Simulation summary

compound; space group; functional; remark; result
tetragonal Al3Ni2Ru; P4/mmm; GGA-PBEsol; -; "unit-cell volume 73.72 Å³; number of atoms in the cell 6"
orthorhombic In4N3Sb; Pmm2; r²SCAN+SOC; -; unit cell volume (8 atoms) 152.9 Å³
orthorhombic PNO; I212121; r²SCAN; -; "unit cell volume 148.6 Å³; number of atoms in the cell 12; volume per atom 12.39 Å³"
CoBC; P-6m2; GGA-PBE; -; "volume of the unit cell 23.33 Å³; number of formula units Z 1"
cubic AlCoCuTi; F-43m; r²SCAN; doubtful: a missing or small moment may come from starting with too little spin, or none; volume of the conventional unit cell (Z = 4) 203.2 Å³
monoclinic ordered Hf0.5Ti0.5Te2; C2/m; PBE+D3(BJ); -; "unit-cell volume 322.7 Å³; number of atoms in the cell 12"
SrSiO3; P-1; r²SCAN; -; cell volume V (Z = 6) 425.1 Å³
L12 Cu3Au; Pm-3m; r²SCAN+rVV10; -; "volume of the conventional unit cell 51.36 Å³; number of formula units Z 1"
hexagonal BiBaLi; P63/mmc; MS2; -; conventional cell volume (Z = 2) 197.6 Å³
rhombohedral BiCsS2; R3m; TM; -; "unit cell volume (hexagonal axes) 360.4 Å³; number of atoms in the cell 12; volume per atom 30.03 Å³"
Fe2CoGa; P4/mmm; r²SCAN; -; "unit-cell volume (4 atoms) 48.08 Å³; volume per atom 12.02 Å³"
rhombohedral PbSnAsBi; R3m; PET-MAD-S 1.6 (machine-learned potential); -; "unit cell volume (hexagonal axes, 12 atoms) 445.8 Å³; volume per atom 37.15 Å³"